Calculated properties

Ba₃Sr₃As₂P₄ [P6̄2m], (101̄0) face, outermost layer Ba, subsurface 2 P by r2SCAN+rVV10 => outer atoms move out from slab middle (Ba) 0.01 Å
MoGe₂ (101) (Pnma) on an AlInN₂ (010) (Pmc2₁) [wurtzite (10-10)] substrate by r2SCAN+rVV10 (remark: this method failed a lab check: work of separation) => work of separation 2.84 J/m²
CsBeVSe₃ [Cmcm] by r2SCAN+rVV10 => electron effective mass 1.60 electron masses
hexagonal BaI₂ by r2SCAN+rVV10 shifted to the HSE06 gap => refractive index at long wavelengths 2.05, electronic permittivity 4.22, refractive index at 589 nm 2.12, birefringence at long wavelengths 0.026, birefringence at 589 nm 0.030, Abbe number 22
ZnInGaO₄ [R3m], Ga vacancy defect (Vac_Ga) by r2SCAN with HSE06 band edges (remark: further charges may be stable) => unpaired electrons (charge +1) 2, unpaired electrons (charge -1) 2, unpaired electrons (charge -2) 1, unpaired electrons (charge -3) 0.00
Ni2P [P-62m] by DFT (r2SCAN) => unscreened plasma energy of free electrons 3.79 eV, least unscreened plasma energy over polarisations 3.62 eV, sunlight absorbed by an opaque piece 45 %, daylight through a 10 nm film 27 %, mean interband ε2 from 800 to 2500 nm 28
NiMnO2 [Pnnm] by r2SCAN+U => density 5.98 g/cm³, energy above competing phases 122 meV/atom
DyNiBi [F4̄3m], electrons by hybrid DFT (HSE06) => highest power factor over relaxation time (300 K) 21 ×10¹⁰ W/(m K² s), highest power factor over relaxation time (600 K) 51 ×10¹⁰ W/(m K² s), highest power factor over relaxation time (900 K) 86 ×10¹⁰ W/(m K² s)
RbCeAuTe₃ [Cmcm] by r2SCAN+rVV10 => mean Bader charge (Rb) 0.79 e, mean Bader charge (Ce) 1.68 e, mean Bader charge (Au) -0.40 e, mean Bader charge (Te) -0.69 e
Ca3Au2Sb [P-3m1] by DFT (r2SCAN) => states at the Fermi level 0.26 per eV per atom
BaEu₂NiO₅ [Immm] by r2SCAN+U => elastic constant (C11) 258 GPa, elastic constant (C12) 61.5 GPa, elastic constant (C13) 96.9 GPa, elastic constant (C22) 247 GPa, elastic constant (C23) 69.0 GPa, elastic constant (C33) 239 GPa
ScPtBi [F-43m] by DFT (r2SCAN) => sunlight absorbed by an opaque piece 54 %, daylight through a 10 nm film 20 %, mean interband ε2 from 800 to 2500 nm 10
Y3Mg4Ag [P4/mmm] by DFT (r2SCAN) => unscreened plasma energy of free electrons 3.13 eV, least unscreened plasma energy over polarisations 2.91 eV, lowest plasmon 11.33 eV, plasmonic quality −ε1/ε2 at 633 nm 0.53, sunlight absorbed by an opaque piece 37 %, daylight through a 10 nm film 31 %
Dy₄CoCd [F4̄3m] by DFT (r2SCAN) => reflectance (450 nm) 60 %, reflectance (550 nm) 54 %, reflectance (633 nm) 52 %, reflectance (650 nm) 53 %
MgMnF₆ [R3̄], temperature: 300 by Boltzmann equation in r2SCAN+U => mean width of the phonons, as a share of their frequency, at 300 K by the Boltzmann equation in r2SCAN+U 2.00 %, share of the lattice thermal conductivity that is tunnelling between modes at 300 K by the Boltzmann equation in r2SCAN+U 4.04 %
SrInAs [Pnma], holes by HSE06 + spin-orbit coupling => Seebeck coefficient at 900 K (doping 1e+18 per cm³) 1 μV/K, Seebeck coefficient at 900 K (doping 1e+19 per cm³) 2 μV/K, Seebeck coefficient at 900 K (doping 1e+20 per cm³) 14 μV/K, Seebeck coefficient at 900 K (doping 1e+21 per cm³) 33 μV/K